Calculated properties

Compound; Space group; Functional; Result
ScP2Se6; R3, rhombohedral; r2SCAN+rVV10; "main component Vzz of the EFG tensor at Sc -1.38 ×10²¹ V/m²; scandium electric field gradient (EFG) asymmetry parameter 0.00; Sc quadrupolar coupling magnitude 7.33 MHz; Sc NQR frequency ν_NQR (highest line) 1.57 MHz"
V3Sb2; R-3m, rhombohedral; DFT-PBEsol; cell volume per atom 17 A^3/atom
Hf3O3N2; Cm, monoclinic; DFT-r2SCAN; energy offset between the first and second valence bands 0.06 eV
LaCoIrGe2; I-4m2; DFT-r2SCAN; "shear elastic modulus 57.2 GPa; Young's modulus E 148 GPa; Poisson's ratio ν 0.29; crystal density 9.73 g/cm3; bulk modulus under hydrostatic loading 117 GPa; universal anisotropy 0.38"
ThIBr; P21/m, monoclinic; r2SCAN+rVV10; "thorium electric field gradient (EFG) asymmetry parameter 0.03; iodine electric field gradient (EFG) asymmetry parameter 0.10"
Y3Ir2Ag; P4/mmm, tetragonal; DFT-r2SCAN; enthalpy of formation -0.7 eV per atom
ZnIBr; Ima2, orthorhombic; r2SCAN+rVV10; "I quadrupolar coupling magnitude 654 MHz; I NQR frequency ν_NQR (highest line) 195 MHz; main component Vzz of the EFG tensor at Br -25.5 ×10²¹ V/m²; bromine electric field gradient (EFG) asymmetry parameter 0.03; Br quadrupolar coupling magnitude 191 MHz; Br NQR frequency ν_NQR (highest line) 95.4 MHz"
Ni8CuAu3; P-6m2, hexagonal; GAM; "D(E) averaged from about 0.4 eV below to about 0.4 eV above EF 1.515 states/eV per atom; spin polarisation near the Fermi level -72.50 %; largest local magnetic moment (spin contribution) 0.621 μB"